r²SCAN predicts that the (10-10) surface of CoCuSn2 in P-3m1 (10.3 Å film) has a mean distance to the nearest neighbour of 2.536 Å, a distance between the film's outermost nuclei of 8.925 Å and a shortest distance between two atoms of 2.513 Å.
r²SCAN predicts that InRu4Sc5(110) surface in P4/mmm (film thickness 4.5 Å) has a mean distance to the nearest neighbour of 2.621 Å, a distance between the film's outermost nuclei of 3.400 Å and a shortest distance between two atoms of 2.488 Å.
r²SCAN gives PbSnSr6NF in F-43m (at the lattice parameters of Ca6SnPbNF) a mean distance to the nearest neighbour of 2.625 Å and a mean distance from the Sr site to its 2 nearest neighbours of 2.451 Å.
HSE gives PbRb2F2I4 in I4/mmm (at the lattice parameters of Cs2PbF2I4) a mean distance to the nearest neighbour of 2.900 Å and a mean distance from the Rb site to its 12 nearest neighbours of 4.114 Å.